{"formula": "NNp", "sg": "P63mc, hexagonal", "xc": "HSE", "volume [Å³/atom]": 19.3}
{"formula": "Sc2Pt4GaAl", "sg": "P4/mmm", "xc": "r²SCAN", "interband ε2 (3 eV)": 6.7, "interband ε2 (5 eV)": 9.8}
{"formula": "CoHfInTi", "sg": "P4mm, tetragonal", "xc": "r²SCAN", "magnetisation [T]": 0.35, "spin polarisation at Fermi level [%]": 44}
{"formula": "Sr2Ir3ZnGe4", "sg": "P-4m2", "xc": "r²SCAN", "remark": "metallic, and in good metals electrons carry most of the heat", "bulk over shear modulus": 3.99, "longitudinal sound speed [km/s]": 4.02, "transverse sound speed [km/s]": 1.74, "mean sound speed [km/s]": 1.97, "Debye temperature [K]": 219, "minimum lattice thermal conductivity [W/(m K)]": 0.58}
{"formula": "Ba2CdCeS5", "sg": "Cmc21, orthorhombic", "xc": "r²SCAN with spin–orbit coupling", "r2SCAN gap with the coupling [eV]": 0.91}
{"formula": "HfK2O4Zn", "sg": "I-4, tetragonal", "xc": "r²SCAN", "quadrupole coupling size (Hf) [MHz]": 889, "highest NQR line (Hf) [MHz]": 190, "field gradient Vzz (O) [×10²¹ V/m²]": 3.14, "field gradient's asymmetry (O)": 0.62, "quadrupole coupling size (O) [MHz]": 1.94, "highest NQR line (O) [MHz]": 0.547}
{"formula": "C4O3Zr8", "sg": "R-3m, rhombohedral", "case": "rich: O", "xc": "r²SCAN", "surface energy of the lowest termination of the easiest face at the O-rich limit [J/m²]": 1.37, "work function of the lowest termination of the easiest face at the O-rich limit [eV]": 4.29}
{"formula": "AlPd9Ta2", "sg": "P4/mmm, tetragonal", "xc": "r²SCAN", "electrons per atom (filled shells, Ta 5d)": 3.6, "band centre from the Fermi level (filled shells, Ta 5d) [eV]": -4.08, "electrons per atom (filled shells, Pd 4d)": 9.2, "band centre from the Fermi level (filled shells, Pd 4d) [eV]": -4.05, "electrons per atom (filled shells, Al 3p)": 2.1, "band centre from the Fermi level (filled shells, Al 3p) [eV]": -4.23}
{"formula": "C2Hf3N2Ta", "sg": "Cmmm, orthorhombic", "case": "on the lattice of Hf3ZrC2N2", "xc": "LDA", "density of states within about 0.2 eV of the Fermi level [states/eV per atom]": 0.279}
{"formula": "Co2MnSn", "sg": "P4/mmm, tetragonal", "xc": "r²SCAN", "computed band gap [eV]": 0.00}
{"formula": "CaIn4La3", "sg": "P4/mmm, tetragonal", "xc": "r²SCAN", "absorption of a small sphere in water (400 to 700 nm) [μm²/μm³]": 18, "absorption of a small sphere in water (700 to 1350 nm) [μm²/μm³]": 4.7}
{"formula": "AlGd3O6", "sg": "Cmc21, orthorhombic", "xc": "PBEsol, at the excited state's structure", "depth of Ce³⁺'s 5d level below the conduction band [eV]": 0.59}
{"formula": "F6MnTi", "sg": "R-3, rhombohedral", "xc": "HSE", "sizes of the largest moments within atomic spheres (Mn) [μB]": 4.27}
{"formula": "Mg2Ge5N8", "sg": "P21/m", "xc": "r²SCAN", "net magnetic moment [μB/atom]": 0.00}
{"formula": "MgO12W6", "sg": "R-3, rhombohedral", "case": "temperature: 300", "xc": "Boltzmann equation in r²SCAN", "mean lattice thermal conductivity in r2SCAN at 300 K [W/(m K)]": 13.7, "lattice thermal conductivity in its worst direction at 300 K by the Boltzmann equation in r2SCAN [W/(m K)]": 12.92, "ratio of the best direction's lattice thermal conductivity to the worst's at 300 K by the Boltzmann equation in r2SCAN": 1.09, "mean width of the phonons, as a share of their frequency, at 300 K by the Boltzmann equation in r2SCAN [%]": 1.16, "share of the lattice thermal conductivity that is tunnelling between modes at 300 K by the Boltzmann equation in r2SCAN [%]": 1.97}
{"formula": "Br2Cr", "sg": "C2/m, monoclinic", "xc": "r²SCAN+U+rVV10", "bulk modulus [GPa]": 20}